DFT results

Crystal & Symmetry & System & Method & Result & observed \\
\hline
anhydrous calcium sulfate & I4₁/a & - & GW (G0W0 from PBE) & calculated smallest direct gap 9.356 eV & - \\
ordered BeHg₂Te₀.₅Se₂.₅ & Cm & - & DFT-HSE06 & calculated smallest direct gap 1.029 eV & - \\
ordered Ga₀.₅Al₀.₅P₀.₂₅Sb₀.₅As₀.₂₅ & C2 & - & DFT-HSE06 & calculated smallest direct gap 1.648 eV & - \\
ordered Sn₀.₂₅Si₀.₇₅ & P3m1 & ε_biax = +1.5% in the (0001) plane, all other strains zero & DFT-HSE06 & calculated smallest direct gap 0.525 eV & - \\
CuSn₂GaO₄ & C2/m & +1% [001] uniaxial strain & optB88-vdW & calculated smallest direct gap 1.431 eV & - \\
β-quartz GeO2 & P6222 & - & DFT (LDA) & calculated smallest direct gap 3.242 eV & GeO2 (rutile, P42/mnm): band gap = 4.68 eV \\
KHI₂ & I4/mcm & - & DFT-HSE06 & calculated smallest direct gap 4.699 eV; hole mass (harmonic mean over directions) 0.794 m_e; shear modulus (Hill average) 4.79 GPa; Young's modulus (Hill average) 12.23 GPa; elastic constant C11 18.35 GPa; elastic constant C12 10.70 GPa & - \\
SrCu₂TiS₄ & I222 & at 3 GPa & evGW@r2SCAN & calculated smallest direct gap 1.194 eV & - \\